Calculated properties

TiVP3O12 (space group R3c) / r2SCAN shifted to the HSE06 gap / refractive index at long wavelengths: 2.06 / electronic permittivity: 4.23 / refractive index at 589 nm: 2.27 / birefringence at long wavelengths: 0.068 / birefringence at 589 nm: 0.108 / onset of direct absorption at 1 per μm: 2.68 eV
Cu4La3Si4 (space group Immm) / r2SCAN+rVV10 / work of adhesion to Al(111) by r2SCAN+rVV10: 1.93 J/m² / energy of the interface with Al(111) by r2SCAN+rVV10: 0.55 J/m² / wetting ratio with Al(111) by r2SCAN+rVV10: 0.881
Cd3Ag2P10 (space group R3m), substitutional Si impurity at the P site, on the 3a site, fractional coordinates 0, 0, 0.53 / r2SCAN with HSE06 band edges / emission width at 300 K (electron capture at charge 0): 0.23 eV
Tb7MnBr12 (space group R-3) / r2SCAN+rVV10 (remark: 4f levels left out) / energy above hull: 23 meV/atom / density: 5.74 g/cm³ / net moment without 4f moments: 0.00 μB per formula unit
OsAcCaO6 (space group P312) / DFT-r2SCAN / magnetisation: 0.085 T / spin polarisation at Fermi level: 100 %
MoTl2RbBr8 (space group P2/m) / r2SCAN+U+rVV10 / field gradient Vzz (Mo): 1.08 ×10²¹ V/m² / field gradient's asymmetry (Mo): 0.74 / quadrupole coupling size (Mo): 0.575 MHz / highest NQR line (Mo): 0.159 MHz
VMgBr6 (space group R-3) / DFT-r2SCAN / magnetic moment: 0.12 μB/atom
Li8PbO6 (space group R-3), interstitial Pb / DFT-HSE06 (remark: further charges may be stable) / transition level above valence band (+4/+2): 1.47 eV / transition level below conduction band (+4/+2): 2.61 eV